DFT results

We ran PBE0 on a Si monovacancy paired with O in an interstitial position in beta-Si<sub>3</sub>N<sub>4</sub> (remark: v_Si–O_i(0) can rearrange into a lower defect; v_Si–O_i(-1) can rearrange into a lower defect; v_Si–O_i can rearrange into a lower defect) and found that its transition level above valence band (0/-1) is 1.81 eV. We ran hybrid DFT (HSE06) on La<sub>2</sub>MgMoO<sub>6</sub> in P-1 and found that its calculated least direct gap is 1.81 eV. We ran DFT (r2SCAN) on Ba<sub>2</sub>SrWO<sub>6</sub> in R-3 and found that its gap slope with pressure is 16.3 meV/GPa, its calculated gap slope with log volume is -1.83 eV, its calculated least direct gap slope with log volume is -1.89 eV and its hydrostatic bulk modulus is 113 GPa. We ran MACE-MPA-0 (machine-learned potential) on TaNb<sub>3</sub>N<sub>4</sub>O<sub>4</sub> in Cm and found that its lowest optical phonon at the zone centre (negative if imaginary) is 48.93 cm⁻¹. When a F dopant on an O site in fergusonite YNbO<sub>4</sub> in C2/c (8f (0.16, 0.29, 0.66)) is calculated with r2SCAN with HSE06 band edges (remark: further charges may be stable), the transition level above valence band (+1/0) is 4.08 eV and the transition level above valence band (0/-1) is 4.58 eV. When La<sub>2</sub>GeRuO<sub>8</sub> in C2 is calculated with r2SCAN shifted to the HSE06 gap, the refractive index at long wavelengths is 2.26, the electronic permittivity is 5.09, the refractive index at 589 nm is 2.53, the birefringence at long wavelengths is 0.169, the birefringence at 589 nm is 0.392 and the onset of direct absorption at 1 per μm is 2.09 eV. When a ScGe(010)/CaGe<sub>2</sub>O<sub>5</sub>(100) stack is calculated with r2SCAN+rVV10, the shortest distance across is 1.99 Å and the interface dipole is -2.62 eV. When CrPd<sub>5</sub>Cu<sub>2</sub> in I4/mmm is calculated with DFT (r2SCAN) (remark: not the ground state), the magnetic moment is 0.4 μB per atom. We ran DFT (r2SCAN) on Pd<sub>4</sub>Ag<sub>3</sub>Sn in I4/mmm and found that its mean interband ε2 from 800 to 2500 nm is 28. When Rb3Sr2NpSe6 in C2/m is calculated with r2SCAN+rVV10, the bulk modulus is 32 GPa. We ran revPBE+D3 on NaIn(TeO3)2 in Pbca and found that its formation energy is -1.3 eV per atom. We ran DFT (r2SCAN) on SrZnMnSe<sub>3</sub> in Cmcm and found that its quadrupole coupling size (Zn) is 6.79 MHz, its highest NQR line (Zn) is 1.80 MHz, its field gradient Vzz (Mn) is 1.78 ×10²¹ V/m², its field gradient's asymmetry (Mn) is 0.16, its quadrupole coupling size (Mn) is 14.2 MHz and its highest NQR line (Mn) is 4.24 MHz. When Hf2Zr3 in C2/c is calculated with DFT (r2SCAN), the nearest neighbours (Hf–Zr) is 3.15 Å. When CoNi<sub>2</sub> in Cmcm is calculated with DFT (LDA), the calculated band gap is 0.0 eV. We ran DFT (r2SCAN) on CaF<sub>2</sub> in P4<sub>2</sub>/mnm and found that its energy above hull is 83 meV/atom, its cohesive energy is 5.44 eV/atom and its density is 2.73 g/cm³. As measured, CaF2 (CaF2 type, Fm-3m) has a density of 3.18 g/cm³. As measured, CaF2 (Fm-3m) has a cohesive energy of 1548 kJ/mol. We ran r2SCAN+rVV10 with HSE06 band edges on a Ge dopant on an As site in As<sub>2</sub>SeS<sub>2</sub> in P2<sub>1</sub>/c (Wyckoff position 4e at (0.29, 0.67, 0.98)) and found that its zero phonon line (electron capture at charge 0) is 1.06 eV, its relaxation energy (electron capture at charge 0) is 0.35 eV, its mean phonon energy (electron capture at charge 0) is 30 meV, its lower bound on the Huang Rhys factor (electron capture at charge 0) is 11.5, its classical barrier to nonradiative capture (electron capture at charge 0) is 0.36 eV and its emission peak if radiative (electron capture at charge 0) is 0.71 eV.